First-principles data

- Ga₂TeSe (Ima2), +3% biaxial strain in the (001) plane: DFT-HSE06 first-shell Se bond distance (max.) 2.452 Å, relative change in the (001) interplanar spacing -2.456 %